DFT results

Br4 Fe1 Na2 [Cmmm, orthorhombic] by DFT (r2SCAN) (remark: other calculations of this phase find no net moment) => net moment 4.00 μB/formula unit
PdPtBr4 [C2/c] by HSE06+D3 => magnetic moment 0.00 μB/formula unit
Cd1 Ge2 La1 Nd1 Pt2 Sn1 [Immm, orthorhombic] by DFT (PBEsol) (remark: 4f moments left out) => net magnetic moment 0.00 μB/formula unit
CsPO3 [Pnma] by DFT (r2SCAN) => magnetic moment per formula unit 0.00 μB
Cr2 Pt8 Ta1 [Immm, orthorhombic] by DFT (r2SCAN) => total magnetic moment 0.00 μB per formula unit
Cu1 Np1 O1 P1 [P4/nmm, tetragonal] by DFT (PBEsol) (remark: other calculations of this phase find no net moment) => magnetic moment per formula unit 3.06 μB
Mn3 Na2 O4 [P-3m1, trigonal] by r2SCAN+U => magnetic moment 0.00 μB/formula unit
I4 Mn1 Sn1 [C2/m, monoclinic] by r2SCAN+U => net magnetic moment 0.00 μB per formula unit